Calculated properties

crystal & symmetry & method & formation energy [eV per atom] \\
\hline
TiCu2Si & F-43m & SevenNet-0 (machine-learned potential) & -0.21 \\
Al2ZnCu5 & P4/mmm, No. 123 & r2SCAN & -0.18 \\